F₆PbTc [C2/m, no. 12] by r2SCAN -> magnitude of the Tc spin magnetic moment with spin-orbit coupling 1.73 Bohr magnetons
PPtY [P6₃/mmc, no. 194] by r2SCAN -> mean ε2 over 800–2500 nm (interband only, no Drude term) 22
As₃AuLa₂Rh₄ [P4̄m2, no. 115] by r2SCAN -> optical absorption per unit volume of a small spherical particle in water between 400 and 700 nm 15 μm²/μm³, optical absorption per unit volume of a small spherical particle in water between 700 and 1350 nm 5.7 μm²/μm³
(101̄0)-oriented AlCu₂IrSc₄ surface [R3̄m, no. 166], 4.0 Å film by HSE06 -> density of states N(E) averaged over approximately EF ± 0.2 eV 0.709 states/eV per atom